First-principles data

[r2SCAN] Hf-Rh-Pt compound HfRh2Pt (P4/mmm): E_hull = 0.0 meV per atom, cohesion energy = 6.69 eV/atom, DOS at the Fermi level = 0.57 per eV per atom, bare Sommerfeld coefficient = 5.36 mJ/(mol K²), D_calc = 15.72 g cm⁻³, ΔE_f with SOC = -0.952 eV/atom